Simulation summary

Zr<sub>8</sub>C<sub>5</sub> (space group R-3m, No. 166) by DFT-r2SCAN (remark: metallic, and in good metals electrons carry most of the heat) → bulk over shear modulus 1.56, longitudinal sound speed 6.86 km/s, transverse sound speed 4.03 km/s, mean sound speed 4.46 km/s, Debye temperature 526 K, minimum lattice thermal conductivity 1.3 W/(m K)
PrAuGe (space group P6<sub>3</sub>mc, No. 186) by DFT-r2SCAN (remark: metallic, and in good metals electrons carry most of the heat) → bulk over shear modulus 2.04, longitudinal sound speed 3.91 km/s, transverse sound speed 2.13 km/s, mean sound speed 2.37 km/s, Debye temperature 248 K, minimum lattice thermal conductivity 0.56 W/(m K)
CaMgZn (space group P4/nmm, No. 129) by DFT-r2SCAN (remark: metallic, and in good metals electrons carry most of the heat) → bulk over shear modulus 2.08, longitudinal sound speed 4.58 km/s, transverse sound speed 2.48 km/s, mean sound speed 2.76 km/s, Debye temperature 282 K, minimum lattice thermal conductivity 0.62 W/(m K)
Hf<sub>2</sub>ON<sub>2</sub> (space group P1, No. 1) by DFT-r2SCAN → bulk over shear modulus 2.08, longitudinal sound speed 5.94 km/s, transverse sound speed 3.21 km/s, mean sound speed 3.59 km/s, Debye temperature 458 K, minimum lattice thermal conductivity 1.3 W/(m K)
YScRhCu (space group F-43m, No. 216) by DFT-r2SCAN (remark: metallic, and in good metals electrons carry most of the heat) → bulk over shear modulus 3.23, longitudinal sound speed 4.71 km/s, transverse sound speed 2.21 km/s, mean sound speed 2.48 km/s, Debye temperature 279 K, minimum lattice thermal conductivity 0.72 W/(m K)
AlWO<sub>4</sub> (space group Cmmm, No. 65) by r²SCAN+U → bulk over shear modulus 1.92, longitudinal sound speed 7.47 km/s, transverse sound speed 4.14 km/s, mean sound speed 4.61 km/s, Debye temperature 636 K, minimum lattice thermal conductivity 1.9 W/(m K)
Ba<sub>3</sub>Ir<sub>2</sub>H<sub>12</sub> (space group P-3m1, No. 164) by DFT-r2SCAN → bulk over shear modulus 2.22, longitudinal sound speed 3.18 km/s, transverse sound speed 1.69 km/s, mean sound speed 1.89 km/s, Debye temperature 235 K, minimum lattice thermal conductivity 0.64 W/(m K)
MgNiO2 (space group R-3m) by r²SCAN+U → bulk over shear modulus 1.56, longitudinal sound speed 8.23 km/s, transverse sound speed 4.84 km/s, mean sound speed 5.36 km/s, Debye temperature 761 K, minimum lattice thermal conductivity 2.3 W/(m K)
K<sub>2</sub>Co(SeO<sub>3</sub>)<sub>2</sub> (space group C2/m, No. 12) by r²SCAN+U → bulk over shear modulus 2.07, longitudinal sound speed 5.00 km/s, transverse sound speed 2.71 km/s, mean sound speed 3.02 km/s, Debye temperature 366 K, minimum lattice thermal conductivity 0.96 W/(m K)
SrPd<sub>3</sub>Ge<sub>2</sub> (space group Imma, No. 74) by DFT-r2SCAN (remark: metallic, and in good metals electrons carry most of the heat) → bulk over shear modulus 2.63, longitudinal sound speed 4.41 km/s, transverse sound speed 2.21 km/s, mean sound speed 2.48 km/s, Debye temperature 279 K, minimum lattice thermal conductivity 0.70 W/(m K)
La<sub>2</sub>YAg (space group I4/mmm, No. 139) by DFT-r2SCAN (remark: metallic, and in good metals electrons carry most of the heat) → bulk over shear modulus 1.79, longitudinal sound speed 3.19 km/s, transverse sound speed 1.80 km/s, mean sound speed 2.01 km/s, Debye temperature 190 K, minimum lattice thermal conductivity 0.38 W/(m K)
NiZr<sub>2</sub>N<sub>2</sub> (space group I4/mmm, No. 139) by DFT-r2SCAN (remark: metallic, and in good metals electrons carry most of the heat) → bulk over shear modulus 1.73, longitudinal sound speed 7.58 km/s, transverse sound speed 4.33 km/s, mean sound speed 4.81 km/s, Debye temperature 624 K, minimum lattice thermal conductivity 1.7 W/(m K)
TaVGeC (space group P-6m2, No. 187) by DFT-r2SCAN (remark: metallic, and in good metals electrons carry most of the heat) → bulk over shear modulus 1.96, longitudinal sound speed 5.85 km/s, transverse sound speed 3.22 km/s, mean sound speed 3.59 km/s, Debye temperature 455 K, minimum lattice thermal conductivity 1.2 W/(m K)
Mo<sub>4</sub>InGaC<sub>2</sub> (space group P-6m2, No. 187) by DFT-r2SCAN (remark: metallic, and in good metals electrons carry most of the heat) → bulk over shear modulus 2.09, longitudinal sound speed 5.99 km/s, transverse sound speed 3.23 km/s, mean sound speed 3.61 km/s, Debye temperature 447 K, minimum lattice thermal conductivity 1.2 W/(m K)
Mg<sub>6</sub>ZnSn (space group P4/mmm, No. 123) by DFT-r2SCAN (remark: metallic, and in good metals electrons carry most of the heat) → bulk over shear modulus 1.94, longitudinal sound speed 4.92 km/s, transverse sound speed 2.72 km/s, mean sound speed 3.03 km/s, Debye temperature 327 K, minimum lattice thermal conductivity 0.76 W/(m K)
BaSrZnAs<sub>2</sub> (space group Cmc2<sub>1</sub>, No. 36) by r²SCAN+rVV10 → bulk over shear modulus 1.69, longitudinal sound speed 3.96 km/s, transverse sound speed 2.28 km/s, mean sound speed 2.53 km/s, Debye temperature 247 K, minimum lattice thermal conductivity 0.51 W/(m K)
Sc<sub>7</sub>Au<sub>2</sub>S<sub>2</sub> (space group Imm2, No. 44) by DFT-r2SCAN (remark: metallic, and in good metals electrons carry most of the heat) → bulk over shear modulus 2.09, longitudinal sound speed 5.04 km/s, transverse sound speed 2.72 km/s, mean sound speed 3.04 km/s, Debye temperature 332 K, minimum lattice thermal conductivity 0.78 W/(m K)
Ti<sub>3</sub>Co<sub>4</sub>Sn (space group P4/mmm, No. 123) by DFT-r2SCAN (remark: metallic, and in good metals electrons carry most of the heat) → bulk over shear modulus 1.76, longitudinal sound speed 6.21 km/s, transverse sound speed 3.53 km/s, mean sound speed 3.92 km/s, Debye temperature 488 K, minimum lattice thermal conductivity 1.3 W/(m K)
CoPSe (cobalt phosphoselenide) (space group P2<sub>1</sub>/c, No. 14) by DFT-r2SCAN → bulk over shear modulus 1.27, longitudinal sound speed 6.74 km/s, transverse sound speed 4.17 km/s, mean sound speed 4.60 km/s, Debye temperature 557 K, minimum lattice thermal conductivity 1.4 W/(m K)
Sr2MgPd4Ga3 (space group P-4m2) by DFT-r2SCAN (remark: metallic, and in good metals electrons carry most of the heat) → bulk over shear modulus 3.98, longitudinal sound speed 3.96 km/s, transverse sound speed 1.72 km/s, mean sound speed 1.94 km/s, Debye temperature 211 K, minimum lattice thermal conductivity 0.55 W/(m K)
Tl<sub>4</sub>UO<sub>2</sub>(CO<sub>3</sub>)<sub>3</sub> (space group C2/c, No. 15) by DFT-r2SCAN → bulk over shear modulus 3.10, longitudinal sound speed 2.41 km/s, transverse sound speed 1.14 km/s, mean sound speed 1.29 km/s, Debye temperature 150 K, minimum lattice thermal conductivity 0.40 W/(m K)
KCuS (space group Pnma, No. 62) by r²SCAN+rVV10 → bulk over shear modulus 4.53, longitudinal sound speed 3.18 km/s, transverse sound speed 1.31 km/s, mean sound speed 1.49 km/s, Debye temperature 145 K, minimum lattice thermal conductivity 0.35 W/(m K)
Ti<sub>2</sub>NiZn (space group P4mm, No. 99) by DFT-r2SCAN (remark: metallic, and in good metals electrons carry most of the heat) → bulk over shear modulus 2.58, longitudinal sound speed 5.78 km/s, transverse sound speed 2.92 km/s, mean sound speed 3.27 km/s, Debye temperature 402 K, minimum lattice thermal conductivity 1.1 W/(m K)
HfSe<sub>5</sub> (space group Cmcm, No. 63) by r²SCAN+rVV10 → bulk over shear modulus 2.01, longitudinal sound speed 2.90 km/s, transverse sound speed 1.59 km/s, mean sound speed 1.77 km/s, Debye temperature 178 K, minimum lattice thermal conductivity 0.39 W/(m K)
La<sub>3</sub>NiInS<sub>7</sub> (space group P6<sub>3</sub>, No. 173) by DFT-r2SCAN → bulk over shear modulus 2.00, longitudinal sound speed 4.40 km/s, transverse sound speed 2.41 km/s, mean sound speed 2.69 km/s, Debye temperature 279 K, minimum lattice thermal conductivity 0.62 W/(m K)
PbZrO3 (space group R-3) by r²SCAN+rVV10 → bulk over shear modulus 1.81, longitudinal sound speed 3.56 km/s, transverse sound speed 2.01 km/s, mean sound speed 2.23 km/s, Debye temperature 262 K, minimum lattice thermal conductivity 0.65 W/(m K)
Sr<sub>2</sub>Au<sub>4</sub>Ge<sub>3</sub>Si (space group P-4m2, No. 115) by DFT-r2SCAN (remark: metallic, and in good metals electrons carry most of the heat) → bulk over shear modulus 3.22, longitudinal sound speed 3.50 km/s, transverse sound speed 1.64 km/s, mean sound speed 1.85 km/s, Debye temperature 199 K, minimum lattice thermal conductivity 0.49 W/(m K)
AuSbTe (space group P2<sub>1</sub>/c, No. 14) by r²SCAN+rVV10 → bulk over shear modulus 2.80, longitudinal sound speed 2.38 km/s, transverse sound speed 1.17 km/s, mean sound speed 1.32 km/s, Debye temperature 127 K, minimum lattice thermal conductivity 0.28 W/(m K)
LaMg<sub>2</sub>MnN<sub>4</sub> (space group Pmn2<sub>1</sub>, No. 31) by DFT-r2SCAN → bulk over shear modulus 2.84, longitudinal sound speed 6.34 km/s, transverse sound speed 3.10 km/s, mean sound speed 3.49 km/s, Debye temperature 433 K, minimum lattice thermal conductivity 1.2 W/(m K)
NaMnZr<sub>2</sub>F<sub>11</sub> (space group C2/m, No. 12) by r²SCAN+U → bulk over shear modulus 2.71, longitudinal sound speed 5.31 km/s, transverse sound speed 2.64 km/s, mean sound speed 2.96 km/s, Debye temperature 359 K, minimum lattice thermal conductivity 0.98 W/(m K)
YCuSb (space group P-6m2, No. 187) by DFT-r2SCAN (remark: metallic, and in good metals electrons carry most of the heat) → bulk over shear modulus 1.68, longitudinal sound speed 4.77 km/s, transverse sound speed 2.75 km/s, mean sound speed 3.05 km/s, Debye temperature 324 K, minimum lattice thermal conductivity 0.73 W/(m K)
La<sub>5</sub>Ge<sub>2</sub>As (space group I4/mcm, No. 140) by DFT-r2SCAN (remark: metallic, and in good metals electrons carry most of the heat) → bulk over shear modulus 1.73, longitudinal sound speed 3.46 km/s, transverse sound speed 1.98 km/s, mean sound speed 2.20 km/s, Debye temperature 214 K, minimum lattice thermal conductivity 0.44 W/(m K)